Calculated properties

* ZrTiSi (space group P4/nmm): PBEsol+DMFT electronic specific-heat coefficient γ 7.881 mJ/(mol K²)
* LuCr2Si2 (space group I4/mmm): PBEsol+DMFT electronic specific-heat coefficient γ 40.205 mJ/(mol K²)
* Zr2Ni2Si (space group Immm): PBEsol+DMFT electronic specific-heat coefficient γ 10.840 mJ/(mol K²)
* Hf3Nb3Pt2 (space group Pmm2), uniaxial [010] strain of -1.5%: PBEsol+DMFT electronic specific-heat coefficient γ 12.728 mJ/(mol K²)